Computed values

Compound & Symmetry & Case & Functional & Remark & Result \\
\hline
tetragonal Rb2NaMnF6 & I4/mmm & - & r²SCAN+U & - & E above hull 0.0 meV/atom; ρ 4.01 g/cm^3 \\
Y2GeSi & P21/m & - & DFT-r2SCAN & - & d_NN(Ge–Si) 2.59 Å; d_NN(Y–Si) 2.95 Å \\
cubic CoPdAs & F-43m & - & DFT-HSE06 & doubtful: a missing or small moment may come from starting with too little spin, or none & DOS within ~0.2 eV of E_F 0.387 states/eV per atom; ⟨v_F⟩ 4.410 10⁵ m/s; Hill shear modulus 60.14 GPa; Young's modulus (Voigt–Reuss–Hill average) 161.8 GPa; C11 266.4 GPa; C12 128.3 GPa \\
rhombohedral MgY2SiO6 & R-3 & - & BEEF-vdW & doubtful & harmonic mean of the directional hole effective masses 2.117 m_0 \\
rhombohedral ordered Sn0.25Ge0.75S0.5Se0.5 & R3m & -1.5% biaxial strain in the (0001) plane, other dimensions held & DFT-PBEsol & without LO-TO splitting & highest Γ-point phonon frequency 256 cm⁻¹ \\
tetragonal YFe2Ge2 & I4/mmm & - & DFT-r2SCAN & - & formation energy -0.5 eV atom⁻¹ \\
Pb4AsSbBr2 & P2/m & - & N12-SX & - & volume 33 Å^3/atom \\
Rb3PbMn2Br9 & P-3m1 & - & r²SCAN+U+rVV10 & - & magnetic moment 0.0 Bohr magnetons per atom \\
trigonal Np2AsN2 & P-3m1 & - & DFT-HSE06 & - & calculated E_gap 0.0 eV \\
double perovskite Sr2YbRuO6 & - & - & DFT-r2SCAN & - & hole eff. mass (10° from ab-plane normal) 8.3 m_0; effective hole mass along a direction 10° from the a axis 21 m_0; hole mass along the b-axis 22 m_0 \\
cubic Mg3GaN & Pm-3m & - & DFT-HSE06 & - & lowest q = 0 optical phonon frequency ν_opt (minus sign if imaginary) 165.9 cm⁻¹ \\
tetragonal MnAu4 & I4/mmm & - & DFT-r2SCAN & - & electronic DOS at the Fermi energy 0.33 per eV per atom \\
CaAu2Zn3 & P6/mmm & - & Eliashberg theory (on r²SCAN's linear response, with PBEsol's spin-orbit correction) & - & Sommerfeld coefficient γ (r2SCAN, SOC-corrected where applicable) 8.89 mJ/(mol K²); anisotropic Eliashberg Tc with the r2SCAN functional (incl. SOC correction, if any) 2.6 K; electron-phonon mass enhancement parameter λ 0.65; isotropic Eliashberg T_c 2.1 K; r2SCAN pairing gap variation over the Fermi surface, with spin-orbit correction if any 66 %; defect-free London length λ_L calculated with r2SCAN, including the spin-orbit correction if any 39 nm \\
rhombohedral Ti3RuSe6 & R-3 & - & DFT-r2SCAN & - & G 52.8 GPa; modulus of elasticity in tension 126 GPa; negative ratio of transverse to axial strain 0.19; ρ 6.07 g/cm^3; bulk modulus −V(∂P/∂V) 67.5 GPa \\
ilmenite-type MnSnO3 & - & - & PBEsol+SOC & not the ground state & magnetic moment 1.0 Bohr magnetons per atom \\
monoclinic RbTi2Br9 & P2/c & fluorine-on-bromine substitution (F_Br), site 2f at 0.5 0.46 0.25, in equilibrium with the phases into which the crystal would decompose & r²SCAN+rVV10 with HSE06 band edges & - & formation energy in the 0 charge state with the Fermi level at the valence band maximum 0.42 eV \\